{"formula": "MgMnTe2", "sg": "P-4m2", "xc": "r2SCAN+rVV10", "ratio of bulk modulus to shear modulus": 3.25, "longitudinal sound velocity [km s⁻¹]": 3.64, "shear sound velocity [km s⁻¹]": 1.70, "mean acoustic wave velocity [km s⁻¹]": 1.91, "Debye temperature [K]": 179, "minimum phonon thermal conductivity [W/mK]": 0.39}
{"formula": "Zr3MnRu4", "sg": "P4/mmm", "xc": "r2SCAN", "remark": "metallic, and in good metals electrons carry most of the heat", "ratio of bulk modulus to shear modulus": 2.12, "longitudinal sound velocity [km s⁻¹]": 5.76, "shear sound velocity [km s⁻¹]": 3.10, "mean acoustic wave velocity [km s⁻¹]": 3.46, "Debye temperature [K]": 404, "minimum phonon thermal conductivity [W/mK]": 1.0}
{"formula": "kagome-staircase manganese orthovanadate", "xc": "r2SCAN+U", "ratio of bulk modulus to shear modulus": 2.24, "longitudinal sound velocity [km s⁻¹]": 6.52, "shear sound velocity [km s⁻¹]": 3.45, "mean acoustic wave velocity [km s⁻¹]": 3.86, "Debye temperature [K]": 503, "minimum phonon thermal conductivity [W/mK]": 1.4}
{"formula": "C18H18N4O8S2Zn", "sg": "P-1", "xc": "r2SCAN+rVV10", "ratio of bulk modulus to shear modulus": 2.42, "longitudinal sound velocity [km s⁻¹]": 4.64, "shear sound velocity [km s⁻¹]": 2.40, "mean acoustic wave velocity [km s⁻¹]": 2.68, "Debye temperature [K]": 378, "minimum phonon thermal conductivity [W/mK]": 1.2}
{"formula": "CaMg14MnO16", "sg": "P4/mmm", "xc": "r2SCAN+U", "ratio of bulk modulus to shear modulus": 1.32, "longitudinal sound velocity [km s⁻¹]": 9.37, "shear sound velocity [km s⁻¹]": 5.75, "mean acoustic wave velocity [km s⁻¹]": 6.35, "Debye temperature [K]": 885, "minimum phonon thermal conductivity [W/mK]": 2.5}
{"formula": "Sr3Au4Ga4", "sg": "Immm", "xc": "r2SCAN", "remark": "metallic, and in good metals electrons carry most of the heat", "ratio of bulk modulus to shear modulus": 3.02, "longitudinal sound velocity [km s⁻¹]": 3.27, "shear sound velocity [km s⁻¹]": 1.57, "mean acoustic wave velocity [km s⁻¹]": 1.76, "Debye temperature [K]": 183, "minimum phonon thermal conductivity [W/mK]": 0.43}
{"formula": "BaGa2SiS6", "sg": "P1", "xc": "r2SCAN", "ratio of bulk modulus to shear modulus": 1.84, "longitudinal sound velocity [km s⁻¹]": 4.22, "shear sound velocity [km s⁻¹]": 2.37, "mean acoustic wave velocity [km s⁻¹]": 2.64, "Debye temperature [K]": 275, "minimum phonon thermal conductivity [W/mK]": 0.61}
{"formula": "Ba5Re3O15Cl", "sg": "P63cm", "xc": "r2SCAN", "ratio of bulk modulus to shear modulus": 2.41, "longitudinal sound velocity [km s⁻¹]": 3.80, "shear sound velocity [km s⁻¹]": 1.97, "mean acoustic wave velocity [km s⁻¹]": 2.20, "Debye temperature [K]": 255, "minimum phonon thermal conductivity [W/mK]": 0.65}
{"formula": "Zr2Pt3CuSi4", "sg": "P-4m2", "xc": "r2SCAN", "remark": "metallic, and in good metals electrons carry most of the heat", "ratio of bulk modulus to shear modulus": 2.35, "longitudinal sound velocity [km s⁻¹]": 5.41, "shear sound velocity [km s⁻¹]": 2.82, "mean acoustic wave velocity [km s⁻¹]": 3.15, "Debye temperature [K]": 375, "minimum phonon thermal conductivity [W/mK]": 0.98}
{"formula": "Na2TiCl4", "sg": "Pbam", "xc": "r2SCAN+U", "ratio of bulk modulus to shear modulus": 2.16, "longitudinal sound velocity [km s⁻¹]": 4.35, "shear sound velocity [km s⁻¹]": 2.33, "mean acoustic wave velocity [km s⁻¹]": 2.60, "Debye temperature [K]": 273, "minimum phonon thermal conductivity [W/mK]": 0.62}
{"formula": "Cu2Mn3Ti(PO4)6", "sg": "P1", "xc": "r2SCAN+U", "ratio of bulk modulus to shear modulus": 2.14, "longitudinal sound velocity [km s⁻¹]": 6.75, "shear sound velocity [km s⁻¹]": 3.62, "mean acoustic wave velocity [km s⁻¹]": 4.05, "Debye temperature [K]": 528, "minimum phonon thermal conductivity [W/mK]": 1.5}
{"formula": "Ba8Ga7", "sg": "P213", "xc": "r2SCAN", "ratio of bulk modulus to shear modulus": 1.82, "longitudinal sound velocity [km s⁻¹]": 2.91, "shear sound velocity [km s⁻¹]": 1.64, "mean acoustic wave velocity [km s⁻¹]": 1.83, "Debye temperature [K]": 164, "minimum phonon thermal conductivity [W/mK]": 0.31}
{"formula": "Sr3P6O6N8", "sg": "P-3", "xc": "r2SCAN", "ratio of bulk modulus to shear modulus": 1.67, "longitudinal sound velocity [km s⁻¹]": 6.63, "shear sound velocity [km s⁻¹]": 3.83, "mean acoustic wave velocity [km s⁻¹]": 4.25, "Debye temperature [K]": 551, "minimum phonon thermal conductivity [W/mK]": 1.5}
{"formula": "V5W2Cr", "sg": "I4/mmm", "xc": "r2SCAN", "remark": "metallic, and in good metals electrons carry most of the heat", "ratio of bulk modulus to shear modulus": 3.24, "longitudinal sound velocity [km s⁻¹]": 5.36, "shear sound velocity [km s⁻¹]": 2.51, "mean acoustic wave velocity [km s⁻¹]": 2.82, "Debye temperature [K]": 351, "minimum phonon thermal conductivity [W/mK]": 1.0}
{"formula": "Ta7Nb", "sg": "I4/mmm", "xc": "r2SCAN", "remark": "metallic, and in good metals electrons carry most of the heat", "ratio of bulk modulus to shear modulus": 3.17, "longitudinal sound velocity [km s⁻¹]": 4.26, "shear sound velocity [km s⁻¹]": 2.01, "mean acoustic wave velocity [km s⁻¹]": 2.26, "Debye temperature [K]": 256, "minimum phonon thermal conductivity [W/mK]": 0.67}
{"formula": "CaMn3Cl8", "sg": "R-3m", "xc": "r2SCAN+U+rVV10", "ratio of bulk modulus to shear modulus": 1.86, "longitudinal sound velocity [km s⁻¹]": 3.72, "shear sound velocity [km s⁻¹]": 2.08, "mean acoustic wave velocity [km s⁻¹]": 2.32, "Debye temperature [K]": 239, "minimum phonon thermal conductivity [W/mK]": 0.53}